DFT-r2SCAN predicts that ScZr2InB (P4/mmm) has a real part of the dielectric function at 633 nm of 12 and an imaginary part of the dielectric function at 633 nm of 20.
DFT-r2SCAN gives La3Ga2Ge4 (C2/m) a real part of the dielectric function at 633 nm of 1.5 and an imaginary part of the dielectric function at 633 nm of 18.
r2SCAN+rVV10 predicts that TiSbTe4 (C2/m) has a real part of the dielectric function at 633 nm of 5.7 and an imaginary part of the dielectric function at 633 nm of 12.
DFT-r2SCAN gives orthorhombic silver sulfide (Ag2S) (P2_12_12_1) a real part of the dielectric function at 633 nm of 13 and an imaginary part of the dielectric function at 633 nm of 4.3.
r2SCAN+rVV10 predicts that tetragonal strontium rhodium germanide (SrRhGe) (P4/nmm) has a real part of the dielectric function at 633 nm of -3.6 and an imaginary part of the dielectric function at 633 nm of 13.
DFT-r2SCAN predicts that cubic Ba-Ru-Ir-Ga compound Ba2RuIrGa6 (Fm-3m) has a real part of the dielectric function at 633 nm of 13 and an imaginary part of the dielectric function at 633 nm of 15.
DFT-r2SCAN gives Hf2Rh3Pt3 (Pmmm) a real part of the dielectric function at 633 nm of 9.4 and an imaginary part of the dielectric function at 633 nm of 19.
DFT-r2SCAN gives Mg3AuBi (P21/m) a real part of the dielectric function at 633 nm of 1.6 and an imaginary part of the dielectric function at 633 nm of 25.
DFT-r2SCAN gives LaRhGa4Ge2 (P4/mmm) a real part of the dielectric function at 633 nm of -1.4 and an imaginary part of the dielectric function at 633 nm of 25.
DFT-r2SCAN predicts that hexagonal Sr-Pt-In compound SrPtIn (P-62m) has a real part of the dielectric function at 633 nm of -7.2 and an imaginary part of the dielectric function at 633 nm of 15.
DFT-r2SCAN predicts that hexagonal Zr-Ir-Ga compound Zr2Ir3Ga (P6_3/mmc) has a real part of the dielectric function at 633 nm of -1.4 and an imaginary part of the dielectric function at 633 nm of 24.
DFT-r2SCAN gives cubic palladium telluride (Pd3Te) (Fm-3m) a real part of the dielectric function at 633 nm of -0.08 and an imaginary part of the dielectric function at 633 nm of 19.